Q: What does r2SCAN meta-GGA give for Ge3Si4C3 (space group Cm) (+0.5% biaxial strain parallel to (100))?
A: The longest C bond length in the first coordination shell is 2.063 Å and the ε_⊥ (normal to the (100) plane) is -0.337 %.